First-principles data

When La2NiCuCd4 in Amm2 is calculated with r2SCAN meta-GGA, the interband contribution to ε$_2$ at 3 eV is 12 and the interband contribution to ε$_2$ at 5 eV is 5.9.
When ThNi$_2$B$_2$C in I4/mmm, no. 139 is calculated with PBEsol + SOC, the a-axis resistivity at 300 K is 20 μΩ cm and the resistivity parallel to c at 300 K is 33 μΩ cm.
When GaAlN$_2$ in R3m, no. 160 (temperature: 300, grain: 20) is calculated with r2SCAN meta-GGA, the highest principal lattice thermal conductivity (LTC) at 300 K from an r2SCAN phonon BTE calculation is 171.16 W/(m K), the direction-averaged phonon thermal conductivity of the isotopically pure crystal at 300 K from the Boltzmann transport equation with r2SCAN is 167.44 W/(m K), the relative weight of four-phonon processes in the scattering of heat-conducting phonons at 300 K (r2SCAN Boltzmann transport) is 2.2 %, the phonon MFP at 50% of cumulative κ$_L$ at 300 K from the Boltzmann transport equation with r2SCAN is 253.2 nm, the lattice contribution to the thermal conductivity along a at 300 K (Boltzmann transport, r2SCAN functional) is 171.16 W/(m K) and the lattice thermal cond. κ$_{latt}$ ∥ b (T = 300 K, r2SCAN, Boltzmann eq.) is 171.16 W/(m K).
When amorphous germanium-arsenic-tellurium-selenium (17 at.% Ge, 8 at.% As, 30 at.% Te and 45 at.% Se) is calculated with r2SCAN with HSE06's shift (remark: a learned potential made the glass; this method failed a lab check: Tauc gap, between like materials), the computed Tauc gap is 1.111 eV.
We ran HSE06 hybrid DFT on Sc3AlN4 in R-3m (+2% biaxial strain in the (0001) plane, other dimensions held) and found that its computed band gap E$_g$ is 1.25 eV.
When Rb$_2$Ac$_2$HfS$_6$ in C2/m, no. 12 is calculated with r2SCAN+rVV10, the energy above the convex hull is 73 meV atom⁻¹, the E$_{coh}$ is 5.17 eV/atom, the mass density is 4.71 g cm⁻³ and the formation energy with SOC is -2.037 eV/atom.
We ran HSE06 hybrid DFT on ScInN$_2$ in P3m1, no. 156 (under an applied pressure of 4 GPa) and found that its computed lowest direct band-gap energy E$_{dir}$ is 2.563 eV.
We ran r2SCAN meta-GGA on CaRh$_3$GaSn in P$\bar{6}$m2, no. 187 and found that its tin 5s occupation number per atom is 1.3, its normalized first moment of the occupied Sn 5s projected density of states about E$_F$ is -8.07 eV, its tin 5p occupation number per atom is 2.7 and its normalized first moment of the occupied Sn 5p projected density of states about E$_F$ is -3.46 eV.
When rock-salt HfN in Fm$\bar{3}$m, no. 225 is calculated with r2SCAN meta-GGA, the mass density is 13.80 g cm⁻³, the signed distance to the hull of all other phases (positive above) is 39 meV atom⁻¹, the E$_{coh}$ is 7.45 eV/atom and the DOS at E$_F$ is 0.30 per eV per atom. When it is measured, the density is 13.9 g/cm³ (cubic) and the cohesive energy is 7.57 eV per atom (cubic, atomization energy from thermochemical data at 298 K).
We ran r2SCAN meta-GGA on Nb$_2$Fe$_3$Ru in P6$_3$/mmc, no. 194 and found that its unscreened Drude plasma energy is 2.12 eV, its unscreened plasma energy (minimum over polarisation directions) is 1.84 eV, its lowest volume plasmon energy E$_p$ is 9.49 eV, its localised surface plasmon Q factor (−ε$_1$/ε$_2$) for 633 nm light is 0.08, its α$_s$ (opaque sample) is 35 % and its visible light transmission (VLT) through a 10 nm film is 15 %.
We ran HSE06 hybrid DFT on the P$_\text{Ge}$–C$_\text{Si}$ pair in zinc-blende SiGe (ordered alloy) (remark: C_Si–P_Ge(0) can rearrange into a lower defect) and found that its total magnetisation (charge state 0) is 1 μ_B.
When GaAl$_3$O$_6$ in R3, no. 146 (temperature: 300) is calculated with HSE06 hybrid DFT, the κ$_L$ along c at 300 K (HSE06, phonon BTE) is 19.32 W/(m K).